Computed values

With DFT-r2SCAN, we obtain for Sc₃Ru₂Pd (space group P4/mmm, #123) a λ of 0.16, a partial λ of the lowest three phonon branches relative to λ_tot of 23 %, a superconducting transition temperature of 0.00 K, an anisotropic superconducting transition temperature of 0.00 K, an electronic specific heat coefficient γ including electron-phonon enhancement of 6.1 mJ/(K² mol of formula units) and a total DOS at the Fermi level (both spins) of 0.37 per eV per atom.

With DFT-r2SCAN, we obtain for TiRhP (space group Pnma) an elastic stiffness constant C44 of 112 GPa, an elastic stiffness constant C55 of 123 GPa and an elastic stiffness constant C66 of 123 GPa.

Calculations on K₈ThMo₆O₂₄ (space group P1̄, #2) with r²SCAN shifted to the HSE06 gap yield a n(0) of 1.84, an electronic contribution to the dielectric constant of 3.40, an index of refraction n for 589 nm light of 1.88, an optical birefringence (λ → ∞) of 0.023, a Δn at 589 nm of 0.025 and an Abbe number V_d of 33.

With DD-RSH-CAM, we obtain for a Li_{Zn} center in Mg₃ZnO₄ (space group Cm, #8) (remark: further charges may be stable) a charge-state transition level (0/1−) referenced to the VBM of 2.60 eV and a charge-state transition level (0/1−) under the CBM of 3.80 eV.

With r²SCAN+rVV10, we obtain for ReAl₂Si (space group P4₂/mnm, #136) a cell volume per atom of 17.6 Å³ per atom.

Calculations on a F_{O} center in cubic BaSnO₃ (space group Pm3̄m, #221) with r²SCAN with HSE06 band edges (remark: further charges may be stable) yield a charge-state transition level (1+/0) referenced to the VBM of 2.50 eV and a charge-state transition level (1+/0) under the CBM of 0.01 eV.

Calculations on KFeSe2 (space group C2/c) with r²SCAN+rVV10 yield a net spin moment of 0.00 Bohr magnetons per atom.

With DFT (LDA), we obtain for Al₅InAs₆ (space group P3̄1m, #162) (-1% uniaxial strain along [1-100]) an electronic density of states near the Fermi level (within about 0.4 eV) of 0.313 states/eV per atom, an energy relative to the unstrained structure of 0.355 meV per atom and a longitudinal stress in uniaxial tension (+) or compression (−) of -0.709 GPa.